{"formula": "MgCu4Sn", "sg": "F-43m", "case": "neutral Cu vacancy, 24-atom cell, from the pure elements", "xc": "LDA", "remark": "doubtful: it includes the strain energy of another functional's geometry", "energy of formation [eV]": 1.31}
{"formula": "UOF4", "sg": "R3m", "xc": "r²SCAN", "mass per unit volume [g/cc]": 5.63, "energy relative to competing phases [meV atom⁻¹]": 27, "cohesive energy of the solid [eV per atom]": 5.43}
{"formula": "AlBAs2", "sg": "P-4m2", "case": "+0.5% uniaxial strain along [100]", "xc": "PBEsol", "K_0 [GPa]": 95}
{"formula": "BaHf(BO3)2", "sg": "R-3", "xc": "r²SCAN", "theoretical min. direct gap [eV]": 5.41}